Calculated properties

KSbO3-type La3Ir3O11(110) surface by RPBE → adsorption energy of atomic oxygen at the GGA-RPBE level 1.07 eV, adsorption energy of atomic chlorine at the GGA-RPBE level -1.16 eV, RPBE adsorption energy difference E_ads(O) − E_ads(Cl) 2.24 eV
N8 Na2 Ta1 W5(0001) surface (P-6m2), slab: large by RPBE → adsorption energy of atomic oxygen at the GGA-RPBE level -0.04 eV
Al1 Si2 Zr2 (Immm) by RPBE → adsorption energy of atomic oxygen at the GGA-RPBE level -1.189 eV